According to HSE06 + spin-orbit coupling, orthorhombic strontium phosphide (Sr₃P₄) [Fdd2] has a undoped conductivity over relaxation time (a, 900 K) of 0.0012 ×10¹⁸ per Ω m s, a undoped conductivity over relaxation time (b, 900 K) of 0.0015 ×10¹⁸ per Ω m s and a undoped conductivity over relaxation time (c, 900 K) of 0.0014 ×10¹⁸ per Ω m s. According to r²SCAN, Ni3Sn-type Ni₃In has a bulk modulus of 167 GPa. According to r²SCAN, monoclinic Ba₄O₃F₂ [C2/m] (remark: without LO-TO splitting) has a highest zone-center phonon frequency of 368 cm⁻¹. According to r²SCAN, monoclinic C₁₅H₈BrCl₂FO [Pc] has a r2SCAN gap without the coupling of 2.58 eV. At the rSCAN level, MAX-phase Mo₂GaC (remark: doubtful: it includes the strain energy of another functional's geometry) shows a formation energy of -0.2 eV per atom. According to BEEF-vdW, Pb4CdTe5 [I4/m] has a volume of 35 Å³ per atom. At the r²SCAN level, trigonal rubidium lead copper fluoride (Rb₃PbCu₂F₉) [P3̄m1] shows a formation energy of -2.4 eV per atom. According to PET-OMAD-S (machine-learned potential), trigonal TiSi₃C₄ [P3m1] has a lowest optical phonon at the zone centre (negative if imaginary) of 115.8 cm⁻¹, a mean lattice thermal conductivity at 300 K of 130.8 W/(m K), a lattice thermal conductivity across the c axis at 300 K of 166.6 W/(m K), a lattice thermal conductivity along the c axis at 300 K of 59.04 W/(m K) and a mean lattice thermal conductivity at 300 K with a single isotope of each element of 147.1 W/(m K). At the HSE06 + spin-orbit coupling level, p-type carriers in tetragonal barium titanium sulfide (Ba₃TiS₅) [I4/mcm] shows a Seebeck coefficient at 900 K (doping 1e+18 per cm³) of 676 μV/K, a Seebeck coefficient at 900 K (doping 1e+19 per cm³) of 478 μV/K, a Seebeck coefficient at 900 K (doping 1e+20 per cm³) of 288 μV/K and a Seebeck coefficient at 900 K (doping 1e+21 per cm³) of 127 μV/K. At the r2SCAN+rVV10 level, amorphous Si:H (45 at.% H, 1.650 g/cm3) (remark: a learned potential made the glass) shows a mean Born charge (H) of -0.50 e and a mean Born charge (Si) of 0.41 e. At the r²SCAN level, cubic NbCo₄Ni intermetallic [F4̄3m] shows an interband ε2 (0.5 eV) of 68, an interband ε2 (0.75 eV) of 75, an interband ε2 (1 eV) of 60, an interband ε2 (1.25 eV) of 50, an interband ε2 (1.5 eV) of 35 and an interband ε2 (2 eV) of 30. According to r²SCAN, monoclinic yttrium plutonium sulfide (Y₃PuS₆) [P2₁/m] has an energy above hull of 3 meV/atom, a cohesive energy of 5.68 eV/atom, a density of 4.95 g/cm³ and a formation energy with spin-orbit coupling of -2.335 eV/atom.